Simulation summary

Calculations on Ca3Pt2 [P4/mbm] with r2SCAN meta-GGA yield a minimum site-exchange energy of two unlike atoms of 2.07 eV.